DFT results

We ran DFT-r2SCAN on scheelite-type potassium perruthenate and found that its rms displacement at 298 K (K, c) is 0.137 Å, its rms displacement at 298 K (K, perpendicular to c) is 0.147 Å, its rms displacement at 298 K (Ru, c) is 0.130 Å, its rms displacement at 298 K (Ru, perpendicular to c) is 0.124 Å, its rms displacement at 298 K (O, c) is 0.161 Å and its rms displacement at 298 K (O, perpendicular to c) is 0.164 Å.
We ran DFT-r2SCAN on Li₃BP₂O₈ (P1̄, No. 2) and found that its rms displacement at 298 K (Li, a) is 0.117 Å, its rms displacement at 298 K (Li, b) is 0.125 Å, its rms displacement at 298 K (Li, c) is 0.137 Å, its rms displacement at 298 K (B, a) is 0.081 Å, its rms displacement at 298 K (B, b) is 0.079 Å and its rms displacement at 298 K (B, c) is 0.077 Å.
When Gd₂WO₆ (P2₁2₁2₁, No. 19) is calculated with DFT-r2SCAN, the rms displacement at 298 K (O, a) is 0.088 Å, the rms displacement at 298 K (O, b) is 0.088 Å and the rms displacement at 298 K (O, c) is 0.083 Å.
When AgCoPO₄ (P1̄, No. 2) is calculated with r2SCAN+U, the rms displacement at 298 K (Ag, a) is 0.180 Å, the rms displacement at 298 K (Ag, b) is 0.097 Å, the rms displacement at 298 K (Ag, c) is 0.133 Å, the rms displacement at 298 K (Co, a) is 0.096 Å, the rms displacement at 298 K (Co, b) is 0.080 Å and the rms displacement at 298 K (Co, c) is 0.082 Å.
We ran DFT-r2SCAN on Na₂TiOS₂ (P2₁/c, No. 14) and found that its rms displacement at 298 K (O, a) is 0.138 Å, its rms displacement at 298 K (O, b) is 0.114 Å, its rms displacement at 298 K (O, c) is 0.103 Å, its rms displacement at 298 K (S, a) is 0.119 Å, its rms displacement at 298 K (S, b) is 0.125 Å and its rms displacement at 298 K (S, c) is 0.120 Å.
When LiSr₂ReN₄ (P2₁/m, No. 11) is calculated with DFT-r2SCAN, the rms displacement at 298 K (Re, a) is 0.061 Å, the rms displacement at 298 K (Re, b) is 0.063 Å, the rms displacement at 298 K (Re, c) is 0.067 Å, the rms displacement at 298 K (N, a) is 0.088 Å, the rms displacement at 298 K (N, b) is 0.100 Å and the rms displacement at 298 K (N, c) is 0.090 Å.
We ran DFT-r2SCAN on Co5GaAl4 (P4/mmm) and found that its rms displacement at 298 K (Co, c) is 0.058 Å, its rms displacement at 298 K (Co, perpendicular to c) is 0.059 Å, its rms displacement at 298 K (Ga, c) is 0.060 Å, its rms displacement at 298 K (Ga, perpendicular to c) is 0.061 Å, its rms displacement at 298 K (Al, c) is 0.061 Å and its rms displacement at 298 K (Al, perpendicular to c) is 0.062 Å.
We ran r2SCAN+rVV10 on KMgIrCl₆ (P3̄1c, No. 163) and found that its rms displacement at 298 K (K, c) is 0.130 Å, its rms displacement at 298 K (K, perpendicular to c) is 0.165 Å, its rms displacement at 298 K (Mg, c) is 0.163 Å, its rms displacement at 298 K (Mg, perpendicular to c) is 0.120 Å, its rms displacement at 298 K (Ir, c) is 0.142 Å and its rms displacement at 298 K (Ir, perpendicular to c) is 0.105 Å.
When Sc₃GeSe₂ (Immm, No. 71) is calculated with DFT-r2SCAN, the rms displacement at 298 K (Se, a) is 0.079 Å, the rms displacement at 298 K (Se, b) is 0.075 Å and the rms displacement at 298 K (Se, c) is 0.078 Å.
When Sr₅MnS₆ (C2/m, No. 12) is calculated with r2SCAN+rVV10, the rms displacement at 298 K (Sr, a) is 0.093 Å, the rms displacement at 298 K (Sr, b) is 0.092 Å, the rms displacement at 298 K (Sr, c) is 0.093 Å, the rms displacement at 298 K (Mn, a) is 0.163 Å, the rms displacement at 298 K (Mn, b) is 0.178 Å and the rms displacement at 298 K (Mn, c) is 0.167 Å.
When nickel(II) sulfate (Cmcm, No. 63) is calculated with r2SCAN+U, the rms displacement at 298 K (Ni, a) is 0.075 Å, the rms displacement at 298 K (Ni, b) is 0.071 Å, the rms displacement at 298 K (Ni, c) is 0.070 Å, the rms displacement at 298 K (S, a) is 0.057 Å, the rms displacement at 298 K (S, b) is 0.062 Å and the rms displacement at 298 K (S, c) is 0.069 Å.
We ran DFT-r2SCAN on Sr₂ZnPN (P2₁/m, No. 11) and found that its rms displacement at 298 K (Sr, a) is 0.095 Å, its rms displacement at 298 K (Sr, b) is 0.088 Å, its rms displacement at 298 K (Sr, c) is 0.089 Å, its rms displacement at 298 K (Zn, a) is 0.082 Å, its rms displacement at 298 K (Zn, b) is 0.092 Å and its rms displacement at 298 K (Zn, c) is 0.098 Å.
When Ba₂CrN₃ (P1̄, No. 2) is calculated with DFT-r2SCAN, the rms displacement at 298 K (Ba, a) is 0.103 Å, the rms displacement at 298 K (Ba, b) is 0.091 Å, the rms displacement at 298 K (Ba, c) is 0.092 Å, the rms displacement at 298 K (Cr, a) is 0.074 Å, the rms displacement at 298 K (Cr, b) is 0.074 Å and the rms displacement at 298 K (Cr, c) is 0.070 Å.
We ran DFT-r2SCAN on beta-pentalithium aluminate and found that its rms displacement at 298 K (Li, a) is 0.107 Å, its rms displacement at 298 K (Li, b) is 0.103 Å, its rms displacement at 298 K (Li, c) is 0.098 Å, its rms displacement at 298 K (Al, a) is 0.067 Å, its rms displacement at 298 K (Al, b) is 0.066 Å and its rms displacement at 298 K (Al, c) is 0.069 Å.
When LiSi₂N₃ (Cmc2₁, No. 36) is calculated with DFT-r2SCAN, the rms displacement at 298 K (Li, a) is 0.099 Å, the rms displacement at 298 K (Li, b) is 0.094 Å, the rms displacement at 298 K (Li, c) is 0.111 Å, the rms displacement at 298 K (Si, a) is 0.052 Å, the rms displacement at 298 K (Si, b) is 0.051 Å and the rms displacement at 298 K (Si, c) is 0.050 Å.
When KMg(NH)(NH2) (Pnma) is calculated with DFT-r2SCAN, the rms displacement at 298 K (K, a) is 0.177 Å, the rms displacement at 298 K (K, b) is 0.145 Å, the rms displacement at 298 K (K, c) is 0.182 Å, the rms displacement at 298 K (Mg, a) is 0.123 Å, the rms displacement at 298 K (Mg, b) is 0.099 Å and the rms displacement at 298 K (Mg, c) is 0.123 Å.